Computed values

crystal; symmetry; system; method; remark; result
L12 YAl3; Pm-3m; hole carriers; HSE06 + SOC; -; "Seebeck coefficient at 600 K and a carrier concentration of 1e+18 cm⁻³ 1 μV K⁻¹; Seebeck coefficient at 600 K and a carrier concentration of 1e+19 cm⁻³ 1 μV K⁻¹; Seebeck coefficient at 600 K and a carrier concentration of 1e+20 cm⁻³ 1 μV K⁻¹; Seebeck coefficient at 600 K and a carrier concentration of 1e+21 cm⁻³ 0 μV K⁻¹"
copper magnesium tin telluride (Cu2MgSnTe4); I-42m; conduction electrons; HSE06 + SOC; -; "Seebeck coefficient at 600 K and a carrier concentration of 1e+18 cm⁻³ -506 μV K⁻¹; Seebeck coefficient at 600 K and a carrier concentration of 1e+19 cm⁻³ -312 μV K⁻¹; Seebeck coefficient at 600 K and a carrier concentration of 1e+20 cm⁻³ -144 μV K⁻¹; Seebeck coefficient at 600 K and a carrier concentration of 1e+21 cm⁻³ -61 μV K⁻¹"
SrGeF6; R-3; electrons; HSE06 + SOC; -; "Seebeck coefficient at 600 K and a carrier concentration of 1e+18 cm⁻³ -520 μV K⁻¹; Seebeck coefficient at 600 K and a carrier concentration of 1e+19 cm⁻³ -324 μV K⁻¹; Seebeck coefficient at 600 K and a carrier concentration of 1e+20 cm⁻³ -144 μV K⁻¹"
SbTeI; C2/m; electrons; r²SCAN + SOC; The undoped crystal's own electrons and holes change the coefficient by 10 μV/K or more up to 10¹⁸ per cm³ at 900 K, and the second set's often at heavier doping and lower temperature too. Those values hang on the gap, and on giving electrons and holes the same relaxation time. r2SCAN usually makes a gap too narrow. HSE06 gives these bands a gap of 1.04 eV; "Seebeck coefficient at 600 K and a carrier concentration of 1e+18 cm⁻³ -495 μV K⁻¹; Seebeck coefficient at 600 K and a carrier concentration of 1e+19 cm⁻³ -300 μV K⁻¹; Seebeck coefficient at 600 K and a carrier concentration of 1e+20 cm⁻³ -130 μV K⁻¹; Seebeck coefficient at 600 K and a carrier concentration of 1e+21 cm⁻³ -45 μV K⁻¹"
SnHPO3; Cc; conduction electrons; r²SCAN + SOC; -; "Seebeck coefficient at 600 K and a carrier concentration of 1e+18 cm⁻³ -750 μV K⁻¹; Seebeck coefficient at 600 K and a carrier concentration of 1e+19 cm⁻³ -552 μV K⁻¹; Seebeck coefficient at 600 K and a carrier concentration of 1e+20 cm⁻³ -355 μV K⁻¹; Seebeck coefficient at 600 K and a carrier concentration of 1e+21 cm⁻³ -167 μV K⁻¹"
ordered LaSe1.75S0.25; P1; hole carriers; r²SCAN + SOC; The undoped crystal's own electrons and holes change the coefficient by 10 μV/K or more up to 10¹⁹ per cm³ at 600 K and up to 10¹⁹ at 900 K, and the second set's often at heavier doping and lower temperature too. Those values hang on the gap, and on giving electrons and holes the same relaxation time. r2SCAN usually makes a gap too narrow; "Seebeck coefficient at 600 K and a carrier concentration of 1e+18 cm⁻³ 299 μV K⁻¹; Seebeck coefficient at 600 K and a carrier concentration of 1e+19 cm⁻³ 399 μV K⁻¹; Seebeck coefficient at 600 K and a carrier concentration of 1e+20 cm⁻³ 220 μV K⁻¹; Seebeck coefficient at 600 K and a carrier concentration of 1e+21 cm⁻³ 47 μV K⁻¹"
ZnWN2; P63mc; holes; r²SCAN + SOC; The undoped crystal's own electrons and holes change the coefficient by 10 μV/K or more up to 10¹⁹ per cm³ at 300 K, up to 10²⁰ at 600 K and up to 10²⁰ at 900 K, and the second set's often at heavier doping and lower temperature too. Those values, of which some even have their sign reversed, hang on the overlap, and on giving electrons and holes the same relaxation time. r2SCAN can close a real gap. HSE06 gives these bands a gap of 0.35 eV; "Seebeck coefficient at 600 K and a carrier concentration of 1e+18 cm⁻³ -79 μV K⁻¹; Seebeck coefficient at 600 K and a carrier concentration of 1e+19 cm⁻³ -67 μV K⁻¹; Seebeck coefficient at 600 K and a carrier concentration of 1e+20 cm⁻³ 46 μV K⁻¹"
NaBa2IO6; Fm-3m; conduction electrons; r²SCAN + SOC; -; "Seebeck coefficient at 600 K and a carrier concentration of 1e+18 cm⁻³ -500 μV K⁻¹; Seebeck coefficient at 600 K and a carrier concentration of 1e+19 cm⁻³ -305 μV K⁻¹; Seebeck coefficient at 600 K and a carrier concentration of 1e+20 cm⁻³ -130 μV K⁻¹"
barium gallium oxide (BaGa2O4); Cc; hole carriers; r²SCAN + SOC; The holes are so heavy that they may hop rather than move in bands, which the calculation assumes; "Seebeck coefficient at 600 K and a carrier concentration of 1e+18 cm⁻³ 815 μV K⁻¹; Seebeck coefficient at 600 K and a carrier concentration of 1e+19 cm⁻³ 616 μV K⁻¹; Seebeck coefficient at 600 K and a carrier concentration of 1e+20 cm⁻³ 418 μV K⁻¹; Seebeck coefficient at 600 K and a carrier concentration of 1e+21 cm⁻³ 221 μV K⁻¹"
HgCd2Se3; Cc; electrons; r²SCAN + SOC; The undoped crystal's own electrons and holes change the coefficient by 10 μV/K or more up to 10¹⁸ per cm³ at 900 K, and the second set's often at heavier doping and lower temperature too. Those values hang on the gap, and on giving electrons and holes the same relaxation time. r2SCAN usually makes a gap too narrow. HSE06 gives these bands a gap of 0.81 eV; "Seebeck coefficient at 600 K and a carrier concentration of 1e+18 cm⁻³ -220 μV K⁻¹; Seebeck coefficient at 600 K and a carrier concentration of 1e+19 cm⁻³ -92 μV K⁻¹"
Ba3Sc2S6; I4/mmm; electrons; HSE06 + SOC; -; "Seebeck coefficient at 600 K and a carrier concentration of 1e+18 cm⁻³ -577 μV K⁻¹; Seebeck coefficient at 600 K and a carrier concentration of 1e+19 cm⁻³ -379 μV K⁻¹; Seebeck coefficient at 600 K and a carrier concentration of 1e+20 cm⁻³ -182 μV K⁻¹; Seebeck coefficient at 600 K and a carrier concentration of 1e+21 cm⁻³ -43 μV K⁻¹"
Ba3In2(PO4)4; P21/c; electrons; r²SCAN + SOC; -; "Seebeck coefficient at 600 K and a carrier concentration of 1e+18 cm⁻³ -499 μV K⁻¹; Seebeck coefficient at 600 K and a carrier concentration of 1e+19 cm⁻³ -303 μV K⁻¹; Seebeck coefficient at 600 K and a carrier concentration of 1e+20 cm⁻³ -129 μV K⁻¹"
Sn3As2Te2S4; R-3m; holes; HSE06 + SOC; -; "Seebeck coefficient at 600 K and a carrier concentration of 1e+18 cm⁻³ 88 μV K⁻¹; Seebeck coefficient at 600 K and a carrier concentration of 1e+19 cm⁻³ 266 μV K⁻¹; Seebeck coefficient at 600 K and a carrier concentration of 1e+20 cm⁻³ 177 μV K⁻¹"
magnesium scandium rhodium oxide (MgScRhO4); Imma; hole carriers; r²SCAN + SOC; -; "Seebeck coefficient at 600 K and a carrier concentration of 1e+18 cm⁻³ 678 μV K⁻¹; Seebeck coefficient at 600 K and a carrier concentration of 1e+19 cm⁻³ 480 μV K⁻¹; Seebeck coefficient at 600 K and a carrier concentration of 1e+20 cm⁻³ 286 μV K⁻¹; Seebeck coefficient at 600 K and a carrier concentration of 1e+21 cm⁻³ 128 μV K⁻¹"
calcium ferrite-type CaAl2O4; Pnma; electrons; r²SCAN + SOC; -; "Seebeck coefficient at 600 K and a carrier concentration of 1e+18 cm⁻³ -600 μV K⁻¹; Seebeck coefficient at 600 K and a carrier concentration of 1e+19 cm⁻³ -402 μV K⁻¹; Seebeck coefficient at 600 K and a carrier concentration of 1e+20 cm⁻³ -213 μV K⁻¹; Seebeck coefficient at 600 K and a carrier concentration of 1e+21 cm⁻³ -73 μV K⁻¹"
AgC3N2H6S; P-1; conduction electrons; r²SCAN + SOC; -; "Seebeck coefficient at 600 K and a carrier concentration of 1e+18 cm⁻³ -619 μV K⁻¹; Seebeck coefficient at 600 K and a carrier concentration of 1e+19 cm⁻³ -421 μV K⁻¹; Seebeck coefficient at 600 K and a carrier concentration of 1e+20 cm⁻³ -228 μV K⁻¹; Seebeck coefficient at 600 K and a carrier concentration of 1e+21 cm⁻³ -70 μV K⁻¹"